Simulation summary

1. LiYRhBi [F-43m]: TM unit-cell volume (Z = 4) 300.8 Å³
2. CaNb2O6 [Fm-3m]: r²SCAN volume of the conventional unit cell (Z = 4) 501.2 Å³
3. NaAlP2 [P2_12_12_1]: HSE06 cell volume 362.7 Å³, number of formula units Z 4, volume per atom 22.67 Å³
4. Co2Ni3 [I4/mmm]: r²SCAN conventional cell volume 105.9 Å³, number of formula units Z 2
5. Ca3Ga4Al2 [C2/m]: SOGGA11 cell volume (Z = 2) 437.0 Å³
6. ordered CuIn0.5Al0.5Te2 [I-4]: PBEsol volume of the conventional unit cell (16 atoms) 450.6 Å³
7. Al3NAs2 [Imm2]: SevenNet-0 (machine-learned potential) cell volume (12 atoms) 217.9 Å³, volume per atom 18.16 Å³
8. Ir3Rh [Pm-3m]: HSE12s unit cell volume (Z = 1) 54.91 Å³